[G0W0 from r2SCAN (with r2SCAN's spin-orbit coupling added)] AgMg2GaS4 in I-42m: calculated lowest direct energy gap at the G0W0 level including spin–orbit interaction = 3.81 eV, calculated offset of the smallest direct gap above the band gap in G0W0 with SOC = 0.10 eV